Calculated properties

At the r²SCAN level, LaPt5Sb [R-3] shows a states at Fermi level with spin-orbit coupling of 0.45 per eV per atom. According to HSE06, KFe(CO3)2 [R-3] has a sizes of the largest moments within atomic spheres (Fe) of 4.10 μB. According to WC, a (11-20) slab of NiF3 (t ≈ 10 Å, outermost F atoms replaced with Cl) has a largest spin moment on one atom of 1.703 μB. At the r²SCAN level, InPt6Mn [P4/mmm, #123] shows an interband ε2 (3 eV) of 15 and an interband ε2 (5 eV) of 5.4.